Simulation summary

According to DFT (r2SCAN), HfTaB2 [Amm2] has a L* of 75, a CIELAB a* of 0.00, a yellowness (b*) of 7 and a CIE 1976 a,b chroma of 7.
According to hybrid DFT (HSE06), TlSn2VCl8 [P-1] has a computed minimum vertical gap between the valence and conduction bands of 2.48 eV and a computed band gap in the presence of spin-orbit coupling of 2.38 eV.